First-principles data

| compound | theory | result |
|---|---|---|
| P4/nmm LaOBr(001) on P4/nmm PbClF(001) | r2SCAN+rVV10 | work per unit area to separate the interface into two free surfaces 0.472 J m⁻²; shortest distance across the interface 3.27 Å; dipole potential step across the interface 0.0287 eV |
| Pr2O2Se(0001) on top of SrF2(111) | r2SCAN+rVV10 | work per unit area to separate the interface into two free surfaces 1.50 J m⁻²; shortest distance across the interface 2.41 Å; dipole potential step across the interface 0.05 eV |
| Ag(001) on Si-terminated W5Si3-type W5Si3(110) | r2SCAN+rVV10 | reversible work per unit area to separate the interface into two free surfaces 2.02 J m⁻²; work of adhesion (limited to the metal's work of cohesion) 2.02 J m⁻²; θ_c 56 degrees; film–substrate separation 1.89 Å |
| cubic SrZrO3(100) on top of BaCu2O2(001) | r2SCAN+rVV10 | work per unit area to separate the interface into two free surfaces 2.52 J m⁻²; shortest distance across the interface 1.99 Å; dipole potential step across the interface 0.66 eV |